DFT results

r2SCAN run on TaVIrPt (Pmmm) finished: cell volume = 60.16 Å³, number of formula units Z = 1, volume per atom = 15.04 Å³
r2SCAN run on Na₃LiTc₂O₆ (C2/m) finished: volume of the conventional unit cell = 256.8 Å³, number of formula units Z = 2
PET-OMat-S (machine-learned potential) run on HfAuNiZn (F4̄3m) finished: unit cell volume = 255.4 Å³, number of atoms in the cell = 16
PBEsol run on NiAg₇Al₈ (Pm3̄m) finished: cell volume V (16 atoms) = 248.3 Å³, volume per atom = 15.52 Å³
r²SCAN+D3(BJ) run on Hg4CdSeTe4 (R3m) finished: conventional cell volume (hexagonal axes) = 1009 Å³, number of formula units Z = 3
PET-MAD-S 1.6 (machine-learned potential) run on WTiC₂ (Pmm2) finished: unit cell volume (4 atoms) = 42.15 Å³, volume per atom = 10.54 Å³
CHGNet 0.3.0 (machine-learned potential) run on SnZnPF (P4/mmm) finished: unit cell volume (4 atoms) = 76.51 Å³
LAK run on TiNb6N7 (R-3m) finished: unit cell volume (hexagonal axes) = 467.9 Å³, number of formula units Z = 3
r2SCAN run on Ag₂HgGeTeSSe₂ (P1) finished: cell volume (Z = 1) = 215.1 Å³, volume per atom = 26.89 Å³
r²SCAN+rVV10 run on KBaGaTe₅ (I4) finished: volume of the conventional unit cell (Z = 4) = 1064 Å³
PBEsol run on BaPbSn₂O₆ (I4mm) finished: volume of the conventional unit cell = 279.6 Å³, number of atoms in the cell = 20, volume per atom = 13.98 Å³
RPBE run on CoAl₂ (I4/mmm) finished: cell volume V (6 atoms) = 78.00 Å³, volume per atom = 13.00 Å³
r2SCAN run on Zr₆C₂O (Pnnm) finished: volume of the conventional unit cell (Z = 2) = 301.1 Å³, volume per atom = 16.73 Å³
HSE06 run on Cd2BeTe3 (Cmc21) finished: unit cell volume (Z = 4) = 726.5 Å³, volume per atom = 30.27 Å³
PBEsol run on defect chalcopyrite cadmium aluminum sulfide finished: cell volume V = 309.4 Å³, number of atoms in the cell = 14
r2SCAN run on TiMnCoSi (F4̄3m) finished: unit cell volume = 183.0 Å³, number of atoms in the cell = 16
r2SCAN run on LiCaMg (Cmcm) finished: unit cell volume (24 atoms) = 672.2 Å³
PBEsol run on YAlN₂ (P3m1) finished: cell volume = 112.1 Å³, number of atoms in the cell = 8, volume per atom = 14.02 Å³
r2SCAN run on vanadium(II) oxide (P4/nmm) finished: cell volume V (Z = 2) = 35.37 Å³, volume per atom = 8.843 Å³
vdW-DF-cx run on AlIr₂Sn₂ (P3̄m1) finished: cell volume V (5 atoms) = 90.67 Å³
r²SCAN+rVV10 run on Hf₂Ni₄ZnAl (P3̄m1) finished: cell volume = 111.8 Å³, number of atoms in the cell = 8
r2SCAN run on PdZn₂ (Fm3̄m) finished: cell volume (12 atoms) = 203.1 Å³
HSE06+D3 run on indium tellurate (P4₂/mnm) finished: conventional cell volume = 217.1 Å³, number of formula units Z = 2, volume per atom = 12.06 Å³
r²SCAN+rVV10 run on Si(NH2)F3 (C2221) finished: unit cell volume (Z = 4) = 223.7 Å³
r2SCAN run on Pt₂In₃Al (Ibam) finished: unit cell volume = 496.3 Å³, number of formula units Z = 4, volume per atom = 20.68 Å³
r2SCAN run on CoGaAl₂ (Cm) finished: unit-cell volume (32 atoms) = 456.6 Å³
PBEsol run on Mg₂Sn₃O₅ (R3m) finished: unit cell volume (hexagonal axes) = 455.1 Å³, number of atoms in the cell = 30, volume per atom = 15.17 Å³
PET-MAD-S 1.6 (machine-learned potential) run on zinc-blende gallium(III) antimonide finished: unit cell volume (8 atoms) = 231.2 Å³
PBEsol run on InGaAs₂ (Cmmm) finished: cell volume V = 1283 Å³, number of atoms in the cell = 48
r²SCAN+D3(BJ)-ATM run on ZrSnSe4 (P2/m) finished: volume of the conventional unit cell (Z = 1) = 160.0 Å³
r2SCAN run on Ce₂PuS₆ (Immm) finished: volume of the unit cell = 418.1 Å³, number of formula units Z = 2, volume per atom = 23.23 Å³
PBE run on Ga₄AlAs₅ (I4̄m2) finished: cell volume (20 atoms) = 473.3 Å³, volume per atom = 23.67 Å³